First-principles data

Within PET-OMAD-S (machine-learned potential), As4PdSr3 (Immm, #71) is found to have a wavenumber of the lowest-lying optical phonon at the Brillouin zone centre (negative if imaginary) of 50.33 cm⁻¹.
CuGdPb (P6_3mc, #186) was studied in DFT-r2SCAN, where its plasma frequency equals 1.66 eV, its root-mean-square Fermi velocity equals 4.68 ×10⁵ m/s, its product of resistivity and mean free path equals 98.1 ×10⁻¹⁶ Ω m², its plasma frequency along the direction where it is lowest equals 1.28 eV, its plasma frequency along the direction where it is highest equals 1.83 eV and its ρλ along the most favorable axis equals 87.6 ×10⁻¹⁶ Ω m².